With r2SCAN+rVV10, we obtain for GaNbO3 [R-3] a unit cell volume (hexagonal axes) of 471.0 Å³ and a number of formula units Z of 6.

With MACE-MPA-0 (machine-learned potential), we obtain for In4ScAlN6 [Cm] a volume of the unit cell (24 atoms) of 355.5 Å³ and a volume per atom of 14.81 Å³.

With r²SCAN, we obtain for Sc2ZnSb [Amm2] a unit cell volume of 172.0 Å³ and a number of atoms in the cell of 8.

With rev-vdW-DF2, we obtain for TlGaSeTe [P-6m2] a unit cell volume of 243.9 Å³, a number of atoms in the cell of 8 and a volume per atom of 30.49 Å³.

With r²SCAN, we obtain for Ca2CoNi3Ge4 [P-4m2] a unit cell volume of 161.0 Å³, a number of atoms in the cell of 10 and a volume per atom of 16.10 Å³.

With r²SCAN, we obtain for InAs [Pa-3] a unit cell volume of 417.4 Å³ and a number of atoms in the cell of 16.

With PET-OMat-S (machine-learned potential), we obtain for Rb2TlGaCl6 [P4/mmm] a volume of the conventional unit cell (Z = 1) of 315.3 Å³.

With PBEsol, we obtain for TiGaAl [I4_1/amd] a volume of the unit cell (Z = 8) of 368.8 Å³ and a volume per atom of 15.37 Å³.